DFT results

Formula & Symmetry & System & Method & Remark & Static k value \\
\hline
CdMg3Te4 & Pmm2 & - & SG4 & - & 8.7 \\
BaLa$_2$HfO$_6$ & R3, no. 146 & using the SrLa$_2$HfO$_6$ cell parameters & DFT (r2SCAN) & - & 16.6 \\
SrCaAl$_2$Si$_2$N$_6$ & P1, no. 1 & - & DFT (r2SCAN) & - & 12.1 \\
Zn$_3$As$_2$O$_6$ & Pbam, no. 55 & - & DFT (r2SCAN) & - & 6.7 \\
Ca$_2$MnO$_4$ & I4/mmm, no. 139 & - & r2SCAN+U and HSE06 & - & 23.0 \\
ScF$_3$ & Pm$\bar{3}$m, no. 221 & - & DFT (r2SCAN) & - & 7.4 \\
Ca$_3$AsBrCl$_2$ & P4/mmm, no. 123 & - & DFT (PBEsol) & - & 11.5 \\
delafossite LaCuO$_2$ & R$\bar{3}$m, no. 166 & - & DFT (r2SCAN) & - & 12.3 \\
NaVO$_2$F$_2$ & P2$_1$, no. 4 & - & DFT (r2SCAN) & - & 12.0 \\
Na$_2$Be$_2$PAs & P$\bar{6}$m2, no. 187 & - & DFT (PBEsol) & - & 12.0 \\
NaBa$_3$BiO$_6$ & R$\bar{3}$c, no. 167 & - & DFT (r2SCAN) & - & 15.2 \\
Ba$_4$Zn$_3$F$_{14}$ & P$\bar{6}$2m, no. 189 & - & DFT (r2SCAN) & - & 10.9 \\
PbSb2O6-type SrSb$_2$O$_6$ & P$\bar{3}$1m, no. 162 & - & DFT (r2SCAN) & - & 8.7 \\
MnInTaO$_6$ & P4$_2$nm, no. 102 & - & r2SCAN+U and HSE06 & - & 21.3 \\
Sr$_3$GeSe$_4$ & Pmn2$_1$, no. 31 & - & r2SCAN and r2SCAN+rVV10 & - & 36.5 \\
LuSb2O4Cl & P4/mmm, tetragonal & +2.4% biaxial strain parallel to (100) & DFT (r2SCAN) & doubtful: two programs disagree under PBEsol & 52.3 \\
CuCNSe & R3m, no. 160 & using the CuCNS cell parameters & DFT (PBEsol) & - & 6.8 \\
fluckite CaMn(HAsO$_4$)$_2$·2H$_2$O & - & - & r2SCAN+U+rVV10 and HSE06 & - & 6.5 \\
Li$_2$S & Pnma, no. 62 & -1.5% (100) biaxial strain, out-of-plane dimension fixed & DFT (PBEsol) & - & 12.5 \\
Ba2CaPb3S6 & C2/m & - & DFT (r2SCAN) & - & 36.5 \\
Ga$_2$Al$_6$P$_6$S$_3$ & Cmc2$_1$, no. 36 & - & r2SCANh & - & 8.8 \\
NbNiGa & F$\bar{4}$3m, no. 216 & - & DFT (r2SCAN) & - & 36.5 \\
CsKH$_2$Br$_4$ & I422, no. 97 & - & DFT (PBEsol) & - & 10.0 \\
KCa(NH2)3 & P21/c & - & DFT (r2SCAN) & - & 9.0 \\